Calculated properties

DFT (PBEsol) run on tetragonal Bi6 Ga1 In5 (P4̄m2, #115) finished: cell volume V = 343.5 Å³, number of atoms in the cell = 12
DFT (PBE) run on trigonal Al1 Ga2 P3 (P3m1, #156) finished: cell volume V (Z = 2) = 250.1 Å³, volume per atom = 20.84 Å³
r2SCAN meta-GGA run on tetragonal ordered Ti₂CoAl₀.₅Ga₂.₅ (I4mm, #107) finished: cell volume V (24 atoms) = 341.3 Å³, volume per atom = 14.22 Å³
r2SCAN meta-GGA run on orthorhombic Er1 Ni1 Si3 (Cmmm, #65) finished: cell volume V = 318.4 Å³, number of formula units Z = 4
r²SCAN+D3(BJ) run on trigonal ordered In₀.₅Ga₀.₅Te (P3m1, #156) finished: cell volume V (8 atoms) = 264.7 Å³, volume per atom = 33.08 Å³
HSE06 hybrid DFT run on monoclinic Ag1 F1 O4 S1 Zn1 (C2/c, #15) finished: cell volume V (Z = 4) = 398.5 Å³
r²SCAN+U run on triclinic Co1 O24 P6 Sn2 Ti3 (P1, #1) finished: cell volume V (36 atoms) = 469.4 Å³, volume per atom = 13.04 Å³
optB86b-vdW run on tetragonal Ba1 Te3 (P4̄2₁m, #113) finished: cell volume V (8 atoms) = 274.0 Å³
r²SCAN+rVV10 run on monoclinic Al1 Cu1 Hg1 Te4 Zn1 (Pc, #7) finished: cell volume V (Z = 2) = 464.3 Å³
r2SCAN meta-GGA run on monoclinic Ca4 N9 Ta3 Ti2 (P2/m, #10) finished: cell volume V = 418.7 Å³, number of formula units Z = 2
r2SCAN meta-GGA run on orthorhombic Ag1 Cs1 F5 Rb2 (Immm, #71) finished: cell volume V (18 atoms) = 370.1 Å³, volume per atom = 20.56 Å³
HSE06+D3 run on LiSrAs (Pnma) finished: cell volume V = 257.3 Å³, number of formula units Z = 4, volume per atom = 21.44 Å³